Simulation summary

Task: estimate the r2SCAN meta-GGA result for Hf1 In4 Pd5 (space group P4/mmm, No. 123).
Answer: shortest Hf–Pd bond length 2.78 Å and shortest Pd–In bond length 2.82 Å

Q: What does r2SCAN meta-GGA give for wurtz-stannite Li2CdSnS4 (evaluated at temperature T = 300 K)?
A: The a-axis lattice thermal conductivity of a single 100 nm grain is 4.5 W/(m·K), the κL along b in a single 100 nm grain is 1.5 W/(m·K) and the c-axis lattice thermal conductivity of a single 100 nm grain is 2.8 W/(m·K).

Task: estimate the r2SCAN meta-GGA result for TiRhSn (space group P63/mmc) (on the lattice of TiRhGe).
Answer: e-ph resistivity at 300 K (I ∥ ab) 30.22 μΩ·cm, phonon-limited resistivity along the c axis at 300 K 9.775 μΩ·cm, EPC constant λ 0.479 and electronic mean free path at T = 300 K 5.563 nm

Q: What does r2SCAN meta-GGA give for KBaAsO4 (space group Pnma) (remark: has imaginary modes)?
A: The clamped-ion dielectric permittivity ε(∞) is 2.89, the ionic dielectric constant is 8.56, the refr. index is 1.70, the birefringence Δn is 0.009, the R (below Eg) is 0.067 and the electronic polarizability is 10.9 Å³ per formula unit.

Task: estimate the SCAN+rVV10 result for Al3 As1 P2 (space group P-4m2, No. 115).
Answer: harmonic average of the effective mass of holes over crystal directions 0.353 m0

Q: What does r²SCAN+rVV10 give for C13H17ClN4O4 (space group P21)?
A: The per-atom electron population of the occupied N(2p) states is 3.3, the normalized first moment of the occupied N 2p projected density of states about the VBM is -4.92 eV, the per-atom electron population of the occupied Cl(3p) states is 5.2 and the normalized first moment of the occupied Cl 3p projected density of states about the VBM is -2.35 eV.

Task: estimate the r²SCAN + SOC result for electrons in the conduction band of Ca3 Ga2 N4 (space group C2/c, No. 15).
Answer: Seebeck coefficient at 600 K and a carrier concentration of 1e+18 cm⁻³ -424 μV/K, Seebeck coefficient at 600 K and a carrier concentration of 1e+19 cm⁻³ -233 μV/K and Seebeck coefficient at 600 K and a carrier concentration of 1e+20 cm⁻³ -93 μV/K

Task: estimate the r2SCAN meta-GGA result for Cu2 Mg1 Te2 (space group R-3m, No. 166).
Answer: minimum optical phonon frequency ω_min at the Γ point (imaginary modes negative) 34.71 1/cm

Q: What does r2SCAN meta-GGA give for Fe1 Sc5 (space group C2/m, No. 12)?
A: The logarithmic derivative of the magnetic moment with respect to volume is 1.72 and the modulus of hydrostatic compression is 59.1 GPa.

Task: estimate the r2SCAN meta-GGA result for Ba2 N3 W1 (space group P-1, No. 2) (evaluated at temperature T = 300 K).
Answer: cubic-to-harmonic force ratio in percent at classical thermal displacements 16, percentage contribution of four-phonon processes to the scattering of heat-carrying phonons 6 and off-diagonal contribution to lattice thermal conductivity in percent 7

Q: What does r2SCAN meta-GGA give for Cu migration by the interstitial mechanism in La2O3 (space group P-3m1) (hexagonal, charge +1)?
A: The Em in the (0 0 1) plane is 0.29 eV and the upper bound for the barrier height of long-range 3-D migration is 0.92 eV.

Q: What does r²SCAN+rVV10 give for Br4 Hg1 In2 Sn1 (space group C2/m, No. 12)?
A: The effective hole mass parallel to b is 0.26 m0, the hole effective mass along a direction 14° from [10−1] is 0.60 m0 and the hole effective mass along a direction 6° from [101] is 2.8 m0.